Computed values

| compound | space group | method | formation energy [eV atom⁻¹] |
|---|---|---|---|
| trigonal F6NaRbTe | P312, trigonal | r2SCAN meta-GGA | -2.56 |
| orthorhombic CsF5V | Pnma, orthorhombic | r2SCAN+U | -3.16 |
| orthorhombic Al2GeSnSr3 | Imm2, orthorhombic | r2SCAN meta-GGA | -0.60 |
| cubic GaRu2W | Fm-3m, cubic | r2SCAN meta-GGA | -0.15 |
| Cd2Zn2SeTe3 | P-4m2 | DFT (PBEsol) | -0.42 |
| Ba2MgAg4Al3 | P-4m2 | r2SCAN meta-GGA | -0.21 |
| monoclinic O4ScTa | C2/c, monoclinic | r2SCAN meta-GGA | -3.44 |
| monoclinic Cl2I4K2Sn | C2/m, monoclinic | rev-vdW-DF2 | -1.31 |
| trigonal F6PbRbTl | P312, trigonal | r2SCAN meta-GGA | -2.39 |
| cubic CdO4Pt3 | Pm-3n, cubic | DFT (PBEsol) | -0.51 |
| BaPtSnSi2 | I4mm | mBEEF | -0.59 |
| orthorhombic As2Cs2InK | Ibam, orthorhombic | r2SCAN+rVV10 | -0.66 |